Cu3NbSe2S2 (Cmm2, no. 35), Tb atom occupying a Cu lattice site, site 4c at 0.25 0.25 0.48 | r2SCAN with HSE06 band edges (remark: further charges may be stable; 4f levels left out) | (+2/+1) charge transition level above the VBM: 0.90 eV | (+2/+1) charge transition level below the CBM: 1.42 eV | (+1/0) charge transition level above the VBM: 1.66 eV | (+1/0) charge transition level below the CBM: 0.66 eV
KLiWS4 (#11) | r2SCAN+rVV10 | mean atomic volume: 25.3 Å³/atom
4H-silicon carbide (#186), B-for-Si substitution paired with a Be-for-Si substitution (B(Si)–Be(Si)) | hybrid DFT (HSE06) | pair binding energy (B(Si)^0 + Be(Si)^0 ⇌ (B(Si)-Be(Si))^0, positive = bound): 0.67 eV | pair binding energy (B(Si)^-1 + Be(Si)^0 ⇌ (B(Si)-Be(Si))^-1, positive = bound): 0.75 eV | pair binding energy (B(Si)^-1 + Be(Si)^-1 ⇌ (B(Si)-Be(Si))^-2, positive = bound): -0.11 eV | pair binding energy (B(Si)^-1 + Be(Si)^-2 ⇌ (B(Si)-Be(Si))^-3, positive = bound): -1.00 eV
Mg6CuAg (#139) | DFT (r2SCAN) | Re(ε) at 633 nm: -29 | imaginary part of the dielectric function at 633 nm: 19